Computed values

Zn2Si2AsP3 in #5, n-type carriers by HSE06 + SOC => 300 K Seebeck coefficient when doped to 1e+18 carriers per cubic centimeter -463 μV K⁻¹, 300 K Seebeck coefficient when doped to 1e+19 carriers per cubic centimeter -273 μV K⁻¹, 300 K Seebeck coefficient when doped to 1e+20 carriers per cubic centimeter -117 μV K⁻¹, 300 K Seebeck coefficient when doped to 1e+21 carriers per cubic centimeter -33 μV K⁻¹
AgMnSeF2 in #123 by r2SCAN => ratio of absorption cross-section to particle volume for a small sphere suspended in water at wavelengths of 400 to 700 nm 16 μm²/μm³, ratio of absorption cross-section to particle volume for a small sphere suspended in water at wavelengths of 700 to 1350 nm 30 μm²/μm³
ThNi2P2 in #129 by r2SCAN => reflectance at 450 nm 44 %, reflectance at 550 nm 50 %, reflectance at 633 nm 50 %, reflectance at 650 nm 50 %
ZrTiTe3 in #11 by r2SCAN+rVV10 => calculated band gap Eg 0.0 eV
NiGaAtO6 in #163 by HSE06 => calculated band gap Eg 1.8 eV
NbFe6Al5 in #71 by r2SCAN => 4d-projected electron count per Nb site in the occupied bands 4.4, occupied Nb 4d band center relative to the Fermi level -2.74 eV, 3d-projected electron count per Fe site in the occupied bands 6.9, occupied Fe 3d band center relative to the Fermi level -2.27 eV, 3p-projected electron count per Al site in the occupied bands 2.4, occupied Al 3p band center relative to the Fermi level -3.82 eV
PdRhTiSe4 in #8 by r2SCAN => mean Bader atomic volume of palladium 17.1 Å³, mean Bader atomic volume of rhodium 15.4 Å³, mean Bader atomic volume of titanium 9.7 Å³, mean Bader atomic volume of selenium 23.3 Å³
FePtNi in C2, (001) surface, 10.6 Å film by HSE03 => calculated band gap Eg 0.0 eV
PrFe2C2 in #139 by optPBE-vdW => total magnetic moment per atom 0.0 μ_B/atom
Li2C2N2SeS in #1, P1 order with 56% unlike pairs by r2SCAN => formation energy -0.4 eV atom⁻¹
Mn2SnO4 (manganese orthostannate) in #55 by r2SCAN+U => average volume per atom 12 Å³/atom
B20 PtAl in P213 by HSE06 + SOC => Seebeck coefficient S of the undoped material at 300 K 17 μV K⁻¹, Seebeck coefficient S of the undoped material at 600 K 30 μV K⁻¹, Seebeck coefficient S of the undoped material at 900 K 38 μV K⁻¹
P-6m2 TaN(10-10) on P-4m2 Si3Ge(210) [diamond structure (310)] by r2SCAN+rVV10 with HSE06 band edges (remark: this method failed a lab check: a barrier's change between two metals on one substrate) => n-type SBH 0.50 eV, p-type SBH 0.33 eV
Zr3Al3C5 in #194 by r2SCAN => ratio of absorption cross-section to particle volume for a small sphere suspended in water at wavelengths of 400 to 700 nm 11 μm²/μm³, ratio of absorption cross-section to particle volume for a small sphere suspended in water at wavelengths of 700 to 1350 nm 8.6 μm²/μm³
Sr3VN3 in Cmcm by r2SCAN => average volume per atom 19 Å³/atom
Ca2In2S5, sheet, two layers, parallel, S over S by r2SCAN+rVV10 => bilayer E_bind per unit area 0.128 J/m²
cubic Ir(111)/body-centered cubic W(100) interface, coincidence cell 4 by r2SCAN+rVV10 => W_sep 6.11 J/m², shortest interatomic distance across the interface 2.55 Å, Φ(Ir) − Φ(W) 1.21 eV
MgIr3Si7 in #167 by r2SCAN => CIELAB lightness L* 71, redness (a*) 0.00, b* -1, C* 1
Ge2Te2S in #36 by r2SCAN+rVV10 => plasma energy 3.04 eV, r.m.s. Fermi speed 4.89 ×10⁵ m/s, electrical resistivity times electron MFP 28.5 ×10⁻¹⁶ Ω m², smallest principal plasma frequency 1.84 eV, Drude plasma energy (maximum over directions) 3.77 eV, figure of merit ρλ along the optimal transport axis 18.3 ×10⁻¹⁶ Ω m²
monoclinic HfO2 in P21/c, Si on Hf's site next to W on Hf's site by r2SCAN (remark: some electrons of Si_Hf–W_Hf(-3) may be the host's own; some electrons of Si_Hf(-2) may be the host's own) => binding energy of the complex for (Si(Hf)–W(Hf)) (q = -3) formed from Si(Hf) (q = -2) + W(Hf) (q = -1) (energy cost of separating the pair) -0.35 eV
Ca2(Se2O5)(SeO3) in #2 by r2SCAN => nearest-neighbour bond length d(Se–O) 1.65 Å, nearest-neighbour bond length d(Ca–O) 2.31 Å
Rb3AsF6 in #146 by r2SCAN => energy above hull (E_hull) 61 meV/atom, energy of cohesion 3.70 eV atom⁻¹, mass density 3.77 g/cm^3
F-43m BeS(110) on P63mc GaN(10-10) by r2SCAN+rVV10 with HSE06 band edges => valence band offset ΔEv (positive if lower in GaN) 0.229 eV, conduction band offset ΔEc (positive if lower in GaN) 1.11 eV
Tl2PrBiS4 in P2/m by r2SCAN+rVV10 => formation energy -1.1 eV atom⁻¹
VAu in R-3m by r2SCAN => average volume per atom 15 Å³/atom
Mg2GaSbN4 in Pmn21 by r2SCAN => electronic part of the relative permittivity (εel) 5.14, lowest Γ-point optical vibrational wavenumber 109 cm⁻¹, highest Γ-point phonon frequency including LO–TO splitting 762 cm⁻¹, mean infrared-active phonon frequency 485 cm⁻¹
NbOCl3 (niobium oxide trichloride) in #113, at 300 K by r2SCAN+rVV10 => κ_lat (c axis) 4.7 W/m·K
non-crystalline O60Sn20Zn20, holes trapped by the film itself, mean over sites by HSE06 (remark: this method missed its lab check; a learned potential made the glass) => vertical CTL (+1 → 0) vs. VBM 2.29 eV, vertical defect level below Ec, charge state +1 to 0 0.21 eV
MgRu6P4 in #187 by r2SCAN => ruthenium 4d density of states at the Fermi energy per eV per ruthenium atom 0.55, phosphorus 3p density of states at the Fermi energy per eV per phosphorus atom 0.12
Cs2ScGaS4 in #70 by r2SCAN => r2SCAN gap without SOC 3.28 eV
VRh2Pt in #123 by r2SCAN + SOC => magnetocrystalline anisotropy energy per unit volume -1.36 MJ/m³, magnetocrystalline anisotropy energy -0.47 meV per magnetic atom
Ba2SeS in #166, Ba vacancy by r2SCAN+rVV10 with HSE06 band edges (remark: further charges may be stable) => FWHM at 300 K of the luminescence from electron capture by a centre of charge -1 0.36 eV